Computed values

[DFT (r2SCAN)] InPd8La3 (R3m): nearest neighbours (Pd–Pd) = 2.73 Å, nearest neighbours (Pd–In) = 2.95 Å, nearest neighbours (La–Pd) = 3.06 Å
[DFT (r2SCAN)] ordered Mg0.25Zn0.75Se (P-43m): mean electron mass = 0.16 m_e
[DFT (PBEsol)] CaBa2Te3 (P-3m1): lowest optical phonon at the zone centre (negative if imaginary) = 56.89 cm⁻¹, mean electronic relative permittivity = 6.579, mean linear thermal expansion coefficient at 300 K = 14.58 10⁻⁶/K, thermal expansion coefficient across the c axis at 300 K = 14.93 10⁻⁶/K, thermal expansion coefficient along the c axis at 300 K = 13.88 10⁻⁶/K, mean Grüneisen parameter at 300 K = 1.409
[r²SCAN+rVV10] Sc2SnTe4 (C2/m): density = 5.37 g/cm³, energy above competing phases = 44 meV/atom, cohesive energy = 4.20 eV/atom
[r²SCAN+rVV10 shifted to the HSE06 gap] Ce2(C3H2O6)3·6H2O (R32): refractive index at long wavelengths = 1.51, electronic permittivity = 2.27, refractive index at 589 nm = 1.52, birefringence at long wavelengths = 0.035, birefringence at 589 nm = 0.037, Abbe number = 71
[DFT (PBEsol)] CuAu-ordered InCuS2 (P-4m2), +1.6% biaxial strain in the (001) plane, other dimensions held: reflectance at 589 nm = 25.71 %, refractive index at 589 nm = 2.803, extinction coefficient at 589 nm = 0.794, refractive index at 193 nm = 1.893, extinction coefficient at 193 nm = 1.670; vs measured: unstrained InCuS2 (chalcopyrite, I-42d): refractive index = 2.6
[hybrid DFT (HSE06)] Pb3GeO5 (P2_1), Pb monovacancy, site 2a at 0.01 0 0.02 (remark: further charges may be stable): transition level above valence band (+2/-2) = 0.95 eV, transition level below conduction band (+2/-2) = 2.36 eV
[r²SCANh] AlMgON (I4_1md): computed band gap = 5.81 eV
[r²SCAN+rVV10] UPd3Cs2Se6 (Fmmm): site moments (U) = 1.89 μB
[hybrid DFT (HSE06)] Mn4CoPtNi4 (P4/m) (remark: not the ground state): density of states within about 0.2 eV of the Fermi level = 0.387 states/eV per atom, spin polarisation near the Fermi level = -38.11 %, largest spin moment on one atom = 3.897 μB
[r²SCAN+rVV10] ordered AgIn0.5Ga0.5Te2(001) slab (I-42m), outermost layer half a layer of Ag, subsurface 2 Te, from the bulk band edges: surface electron affinity = 4.52 eV
[r²SCAN+U] columbite-type V2NiO6 (Pbcn): bulk modulus = 168 GPa